Simulation summary

[PBEsol] tetragonal Ba₂Cu₂STeF₂ [P4mm]: unit-cell volume = 162.9 Å³, number of atoms in the cell = 8
[PET-OMat-S (machine-learned potential)] orthorhombic V₄Au [Fmmm]: unit-cell volume (Z = 4) = 287.6 Å³, volume per atom = 14.38 Å³
[r²SCAN] cubic Ba₂SrIrO₆ [Fm3̄m]: unit cell volume = 628.8 Å³, number of atoms in the cell = 40
[PBE+D3] In4Al2P3Sb3 [P3m1]: volume of the conventional unit cell (12 atoms) = 346.0 Å³, volume per atom = 28.83 Å³
[PET-OMat-S+D3(BJ) (machine-learned potential)] Ga2SeS [P-6m2]: cell volume = 184.3 Å³, number of formula units Z = 2
[r²SCAN] cinnabar cadmium telluride [P3₁21]: volume of the conventional unit cell = 188.8 Å³, number of atoms in the cell = 6, volume per atom = 31.46 Å³
[LAK] L12 ScPt₃: unit cell volume = 65.44 Å³, number of formula units Z = 1
[HSE06] hexagonal BaCuSn [P6₃/mmc]: volume of the conventional unit cell = 184.9 Å³, number of atoms in the cell = 6
[MACE-MPA-0 (machine-learned potential)] CaMg2Hf9C3 [P-3m1]: conventional cell volume (Z = 1) = 284.7 Å³
[r²SCAN] YGeO3 [C2/m]: cell volume V = 291.0 Å³, number of atoms in the cell = 20
[r²SCAN] orthorhombic MnPd₆Pt₅ [Cmmm]: unit cell volume = 360.2 Å³, number of atoms in the cell = 24
[PET-MAD-S 1.6 (machine-learned potential)] GaInO3 [R3]: volume of the unit cell (hexagonal axes) = 345.6 Å³, number of atoms in the cell = 30
[PBE] orthorhombic tantalum tetrachloride (TaCl₄) [Immm]: unit-cell volume = 631.2 Å³, number of atoms in the cell = 20
[r2SCAN+U+rVV10] orthorhombic Ni₂Mn₃O₈ [Pmn2₁]: conventional cell volume (Z = 2) = 256.9 Å³
[PET-MAD-S 1.6 (machine-learned potential)] tetragonal Ba₅AuZn₄ [P4/mmm]: volume of the conventional unit cell = 331.7 Å³, number of atoms in the cell = 10
[r²SCAN] cubic strontium titanate: unit cell volume (Z = 1) = 59.65 Å³